Computed values

We ran r2SCAN on Mn3Pd4Sn [#139] and found that its 3d-projected electron count per Mn site in the occupied bands is 5.4, its manganese 3d band centre (filled states only, Fermi level at zero) is -3.53 eV, its 4d-projected electron count per Pd site in the occupied bands is 9.4, its palladium 4d band centre (filled states only, Fermi level at zero) is -3.52 eV, its 5s-projected electron count per Sn site in the occupied bands is 1.4 and its tin 5s band centre (filled states only, Fermi level at zero) is -8.20 eV. We ran r2SCAN on Li2BaAl2Ge2 [R-3m] and found that its interband part of Im ε(ω) at a photon energy of 3 eV is 22 and its interband part of Im ε(ω) at a photon energy of 5 eV is 5.8. When AlSiTe [#166] is calculated with r2SCAN+rVV10, the shear modulus μ is 22.5 GPa, the Young's modulus is 55.4 GPa, the transverse contraction ratio is 0.23, the ρ is 3.73 g/cm³, the bulk modulus is 30.0 GPa and the elastic anisotropy (universal index) is 2.1. When Ti2Ru5GaB2 [P4/mbm] is calculated with r2SCAN, the Fermi-level density of states is 0.53 per eV per atom. When Ir3NiRu [#11] is calculated with r2SCAN, the mean net atomic charge of Ni from Bader analysis is 0.27 e, the mean net atomic charge of Ru from Bader analysis is 0.30 e and the mean net atomic charge of Ir from Bader analysis is -0.19 e. We ran r2SCAN on TiAl3-type Pd3Ta (temp. 300 K) and found that its Λ_median of heat-carrying phonons is 15 nm, its κ-weighted median phonon speed is 2.0 km/s and its median phonon lifetime (heat-carrying modes) is 8.1 ps. We ran r2SCAN on B4Cr3W [#44] and found that its Drude plasma frequency is 2.19 eV, its v_F,rms is 2.26 ×10⁵ m/s, its ρ_0 × λ is 25.8 ×10⁻¹⁶ Ω m², its minimum plasma energy ħω_p is 2.11 eV, its ħω_p (max) is 2.27 eV and its ρλ product along the best axis is 24.1 ×10⁻¹⁶ Ω m². When Y2ZrTe4 [C2/m] is calculated with r2SCAN+rVV10, the elastic tensor component C11 is 118 GPa, the elastic tensor component C12 is 41.4 GPa, the elastic tensor component C13 is 17.9 GPa, the elastic tensor component C22 is 80.1 GPa, the elastic tensor component C23 is 25.1 GPa and the elastic tensor component C33 is 98.7 GPa. We ran PBEsol on ClCsF2 [#12] and found that its elastic Debye temperature θ_D is 109.9 K. When holes in ordered Hg0.5Cd0.5Te [#122] is calculated with r2SCAN+SOC (remark: The undoped crystal's own electrons and holes change the coefficient by 10 μV/K or more up to 10¹⁸ per cm³ at 300 K, up to 10¹⁹ at 600 K and up to 10¹⁹ at 900 K, and the second set's often at heavier doping and lower temperature too. Those values, of which some even have their sign reversed, hang on the gap, and on giving electrons and holes the same relaxation time. r2SCAN usually makes a gap too narrow. HSE06 gives these bands a gap of 0.48 eV), the Seebeck coefficient α for a doping density of 1e+18/cm³ at 300 K is 316 μV K⁻¹, the Seebeck coefficient α for a doping density of 1e+19/cm³ at 300 K is 252 μV K⁻¹, the Seebeck coefficient α for a doping density of 1e+20/cm³ at 300 K is 94 μV K⁻¹ and the Seebeck coefficient α for a doping density of 1e+21/cm³ at 300 K is 28 μV K⁻¹. We ran r2SCAN+D3(BJ) on Ga3AlN3Sb [R3m] and found that its calculated electronic band gap is 0.00 eV. When Cu4RuTi3 [#123] is calculated with AM05, the magnetization M is 0.00 μB per atom. When Dy2N4Np [#55] is calculated with r2SCAN, the m_h* along a is 4.5 m₀ and the m*_h,b is 4.5 m₀. When a freestanding sheet of Al2Mg2S3Te2 [#164] (layer count 1) is calculated with PET-MAD-S 1.6+D3(BJ) (machine-learned potential), the cleaving energy is 0.26 J m⁻². We ran r2SCAN with HSE06 band edges on a missing potassium atom (VK) in BeKO4P [#33] (defect formation energy minimized over growth conditions) (remark: further charges may be stable) and found that its formation energy in the 0 charge state with the Fermi level at the valence band maximum is 1.22 eV and its formation energy in the -1 charge state with the Fermi level at the valence band maximum is 2.92 eV. When manganese on the iron site (MnFe) in FePtSb2Zr2 [#122] (substitution level 1/4) is calculated with BLYP, the net μ_spin per cell is 1 μB and the maximum spin magnetic moment on a single atom is 1.063 μB. When NH4(HBr)Br [Imm2] is calculated with r2SCAN+rVV10, the effective mass of holes in the c direction is 0.42 m₀, the m*_h,b is 10 m₀ and the m_h* along a is 10 m₀. We ran r2SCAN on S3Se2Y6 [#166] and found that its elastic tensor component C11 is 134 GPa, its elastic tensor component C12 is 42.6 GPa, its elastic tensor component C13 is 62.3 GPa, its elastic tensor component C33 is 125 GPa, its elastic tensor component C44 is 54.6 GPa and its elastic tensor component C14 is -25.9 GPa. When Ag9Ca2Sr [#166] is calculated with r2SCAN, the resistivity × MFP, worst axis is 20.0 ×10⁻¹⁶ Ω m². We ran r2SCAN+U on VP2O6 [C2/c] and found that its enthalpy of formation is -2.44 eV per atom. We ran r2SCAN+U on BaNi4O8 [R-3m] and found that its specific heat (300 K) is 0.465 J/g·K. We ran r2SCAN+rVV10 on ordered CuGa0.5Al0.5Te2 [#82] and found that its κ_L along a at 300 K (BTE, r2SCAN) is 12.32 W/m·K, its r2SCAN lattice thermal conductivity κ_L in the b direction at 300 K from the phonon Boltzmann equation is 12.32 W/m·K, its lattice thermal conductivity along [001] at 300 K obtained by solving the BTE with r2SCAN force constants is 12.09 W/m·K, its thermal-conductivity-weighted median phonon mean free path at 300 K from r2SCAN BTE calculations is 277.6 nm, its κ_L (avg., isotopically pure, 300 K, r2SCAN-BTE) is 12.50 W/m·K and its Γ_4ph/Γ_total of heat-carrying phonons at 300 K (r2SCAN, BTE) is 16.0 %. When CdK2Sb2Sr [#26] is calculated with r2SCAN+rVV10, the ΔE(VB1–VB2) is 0.00 eV. When P on Al's site in Sr3AlP3 [Cmce] is calculated with DD-RSH-CAM, the transition level ε(2+/0) measured from the VBM is 1.12 eV, the transition level ε(2+/0) measured down from the CBM is 0.88 eV, the transition level ε(0/-) measured from the VBM is 1.85 eV, the transition level ε(0/-) measured down from the CBM is 0.16 eV, the transition level ε(-/2-) measured from the VBM is 1.99 eV and the transition level ε(-/2-) measured down from the CBM is 0.02 eV. We ran r2SCAN on Au6La2Si3 [#189] and found that its elastic tensor component C11 is 167 GPa, its elastic tensor component C12 is 95.0 GPa, its elastic tensor component C13 is 69.8 GPa, its elastic tensor component C33 is 149 GPa and its elastic tensor component C44 is 19.5 GPa. When Ta0.53Zr0.47 metallic glass is calculated with r2SCAN (remark: a learned potential made the glass; some cells are partly ordered), the harmonic vibrational heat capacity per unit mass at 100 K is 0.136 J/g·K, the harmonic vibrational heat capacity per unit mass at 150 K is 0.158 J/g·K, the harmonic vibrational heat capacity per unit mass at 200 K is 0.167 J/g·K, the harmonic vibrational heat capacity per unit mass at 250 K is 0.171 J/g·K, the harmonic vibrational heat capacity per unit mass at 300 K is 0.174 J/g·K and the harmonic vibrational heat capacity per unit mass at 400 K is 0.176 J/g·K. We ran r2SCAN shifted to the HSE06 gap on F8Na2PuSr [#119] and found that its long-wavelength index of refraction is 1.49, its ε_∞ is 2.22, its refractive index n (λ = 589 nm) is 1.50, its double refraction at long wavelengths is 0.011, its birefringence at 589 nm is 0.011 and its reciprocal dispersive power is 68. When Hf3InTi [#44] (+3% [100] uniaxial strain) is calculated with PBEsol, the V/N is 20.6 Å³ per atom. When selenium on the aluminum site (SeAl) in Al2Mg2Se5 [#164] is calculated with r2SCAN+rVV10 with HSE06 band edges (remark: further charges may be stable), the ZPL (e⁻ capture at q = 0) is 1.42 eV, the reorganization energy for electron capture by the q = 0 defect is 0.65 eV, the mean energy of the phonons coupled to electron capture by a center of charge 0 is 26 meV, the S (Huang–Rhys, lower bound) for e⁻ capture at q = 0 is 25.4, the classical barrier for electron capture by multiphonon emission at a center of charge 0 is 0.23 eV and the free-to-bound emission peak (radiative electron capture, initial q = 0) is 0.77 eV. When Ge2LaPd2Zr [#164] (using the LaZrNi2Ge2 cell parameters) is calculated with SevenNet-0 (machine-learned potential), the minimum optical phonon frequency ω_min at the Γ point (imaginary modes negative) is 37.07 cm-1. When La vacancy in La3AgSiSe7 [P63] (in the growth that favours it most) is calculated with r2SCAN with HSE06 band edges (remark: further charges may be stable), the formation energy in the +1 charge state with the Fermi level at the valence band maximum is 1.70 eV, the formation energy in the -1 charge state with the Fermi level at the valence band maximum is 3.13 eV, the formation energy in the -2 charge state with the Fermi level at the valence band maximum is 3.64 eV and the formation energy in the -3 charge state with the Fermi level at the valence band maximum is 4.57 eV. We ran r2SCAN on Na2PdCl4 [P4/ncc] (at 300 K) and found that its κ_L along a is 1.1 W/m·K, its κ_L along b is 1.1 W/m·K and its phonon thermal conductivity parallel to c is 0.75 W/m·K.